| Compound | Space group | Case | Functional | Remark | Formation enthalpy [eV] |
|---|---|---|---|---|---|
| Hf2ZrTiO8 | I-42m | neutral Hf vacancy, 24-atom cell, from the pure elements | DFT (PBEsol) | - | 15.4 |
| TiMoAl₄ | Amm2 | neutral V_Al (site 2 of 4), 36-atom supercell, -1% in-plane biaxial strain, (010)-oriented in the ordered crystal's frame, pure-element reservoirs | AM05 | doubtful: it includes the strain energy of another functional's geometry | 1.7 |
| TaWC2 | Pmm2 | neutral W-on-Ta antisite, 32-atom cell, from the pure elements | SevenNet-l3i5 (machine-learned potential) | - | -0.1 |
| L10 AuCu | - | neutral Au_Cu, 32-atom simulation cell, Au-rich chemical potentials | DFT (PBE) | - | 0.2 |
| SnOS | P2₁3 | neutral V_S, 24-site supercell, all Δμ = 0 relative to the elemental phases | TPSS | doubtful: it includes the strain energy of another functional's geometry | 1.4 |
| BaPbAl₄Te₈ | P422 | neutral V_Al (site 2 of 2), 28-site supercell, all Δμ = 0 relative to the elemental phases | DFT (PBE) | - | 2.9 |
| chalcopyrite MgSiP2 | I-42d | neutral P vacancy, 32-atom cell, from the pure elements | DFT (PBEsol) | - | 2.9 |
| Al₆As₂PSb₃ | P31m | neutral P_Al (next to 1 As and 3 Sb), 36-site supercell, all Δμ = 0 relative to the elemental phases | LAK | doubtful: it includes the strain energy of another functional's geometry | 2.3 |